| Formula | Space group | System | experiment | Functional | Remark | Result |
|---|---|---|---|---|---|---|
| PbSe | Cmcm | (010) surface | PbSe (Fm-3m): surface electron affinity 4.2 eV | HSE06, as a correction to r²SCAN+rVV10 | the crystal distorts in a learned potential | surface ionisation energy by HSE06 4.61 eV; surface electron affinity by HSE06 3.42 eV |
| ilmenite-type sodium bismuthate(V) | - | (0001) facet | - | HSE06, as a correction to r²SCAN+rVV10 | - | surface ionisation energy by HSE06 6.86 eV; surface electron affinity by HSE06 at the most stable face 4.18 eV |
| vanadyl arsenate | P4/n, no. 85 | (001) facet | - | HSE06, as a correction to r²SCAN+rVV10 | - | surface ionisation energy by HSE06 9.26 eV; surface electron affinity by HSE06 at the most stable face 5.45 eV |
| wurtzite magnesium telluride | P6₃mc, no. 186 | (101̄0) facet, against: CdTe | - | HSE06, as a correction to r²SCAN+rVV10 | - | surface ionisation energy by HSE06 6.43 eV; surface electron affinity by HSE06 3.07 eV |
| chalcopyrite lithium gallium telluride | I4̄2d, no. 122 | (110) facet | - | HSE06, as a correction to r²SCAN+rVV10 | - | surface ionisation energy by HSE06 5.85 eV; surface electron affinity by HSE06 at the most stable face 3.43 eV |